Computed values

Task: estimate the DFT-HSE06 result for Ba1 Cl4 Cr1 (#12).
Answer: size of the largest magnetic moment inside any chromium atomic sphere 3.44 μ_B

Task: estimate the DFT-HSE06 result for Mn1 O6 Pt3 (#65).
Answer: size of the largest magnetic moment inside any manganese atomic sphere 4.31 μ_B

Q: What does DFT-HSE06 give for Cl18 K2 Nb6 Zr1 (#148)?
A: The size of the largest magnetic moment inside any zirconium atomic sphere is 0.56 μ_B and the size of the largest magnetic moment inside any niobium atomic sphere is 0.14 μ_B.

Task: estimate the DFT-HSE06 result for Mn2 O7 Sr2 Y1 (#11).
Answer: size of the largest magnetic moment inside any manganese atomic sphere 3.12 μ_B

Task: estimate the DFT-HSE06 result for Mg1 O6 Rh1 Y2 (#14).
Answer: size of the largest magnetic moment inside any rhodium atomic sphere 0.58 μ_B

Q: What does DFT-HSE06 give for Cl7 Te1 Zr3 (#156)?
A: The size of the largest magnetic moment inside any zirconium atomic sphere is 0.50 μ_B.

Task: estimate the DFT-HSE06 result for Cr1 Cs2 F12 Mn3 (#166).
Answer: size of the largest magnetic moment inside any manganese atomic sphere 3.96 μ_B and size of the largest magnetic moment inside any chromium atomic sphere 2.46 μ_B

Task: estimate the DFT-HSE06 result for LiNb2O4 (Pnnm).
Answer: size of the largest magnetic moment inside any niobium atomic sphere 0.17 μ_B